cristobalite-type BPO4, +1% biaxial strain in the (110) plane by DFT-r2SCAN -> calculated electronic band gap 8.18 eV
rhombohedral ScInAl2N4 (R3m) by DFT-PBEsol -> lowest q = 0 optical phonon frequency ν_opt (minus sign if imaginary) 122.9 cm^-1
Ga4TeSeS2 (P3m1) by PET-OMat-S+D3(BJ) (machine-learned potential) -> lowest q = 0 optical phonon frequency ν_opt (minus sign if imaginary) 12.46 cm^-1
perovskite YGaO3 by DFT-r2SCAN -> effective mass of electrons 0.48 m_e
tetragonal Mg2ZnF6 (P4_2/mnm) by DFT-HSE06 -> calculated electronic band gap 8.03 eV
CuV2O6 (Pm) by r2SCAN+U -> formation enthalpy -1.92 eV atom⁻¹
tetragonal TiVC2 (P4/mmm) by MACE-MPA-0 (machine-learned potential) -> bulk modulus B_0 314 GPa
La2S (R-3m) by DFT-r2SCAN -> formation enthalpy -1.46 eV atom⁻¹
tetragonal BaO2 (I4/mmm) by DFT-r2SCAN -> calculated minimum vertical band gap 2.692 eV
rhombohedral CrWO3(OH)3 (R3) by DFT-r2SCAN -> mass per unit volume 5.29 g/cm^3, decomposition energy (negative if stable) 30 meV/atom, crystal binding energy relative to isolated atoms 5.03 eV atom⁻¹
trigonal ordered ZnS0.5Se0.5 (P3m1), -1.5% biaxial strain in the (0001) plane by PBEsol on HSE06 bands with spin–orbit coupling -> mean mobility of electrons over crystal directions at 300 K 529.9 cm²/(V s), mean μ_e in the strained plane at 300 K 515.9 cm²/(V s), μ_e,⊥(300 K) along the strain-plane normal 558.0 cm²/(V s), orientation-averaged mobility of holes at 300 K 87.98 cm²/(V s), μ_h (strain-plane average, 300 K) 117.3 cm²/(V s), hole mobility perpendicular to the strained plane at 300 K 29.32 cm²/(V s)
TiNi2Zr (Fm-3m), on the lattice of TiNi2Al by SevenNet-0 (machine-learned potential) -> lowest q = 0 optical phonon frequency ν_opt (minus sign if imaginary) 128.9 cm^-1